Calculated properties

When TlCdVO4 (Cc) is calculated with DFT-PBEsol, the unit-cell volume (28 atoms) is 501.5 Å³.

When Ag3VTe4 (P-43m) is calculated with r2SCAN+rVV10, the conventional cell volume is 252.0 Å³, the number of atoms in the cell is 8 and the volume per atom is 31.50 Å³.

We ran DFT-PBEsol on Pb2ZrTiO6 (P4/mmm) and found that its unit cell volume is 131.4 Å³ and its number of atoms in the cell is 10.

We ran DFT-HSE06 on PdIn (P63/mmc) and found that its unit cell volume (4 atoms) is 81.33 Å³.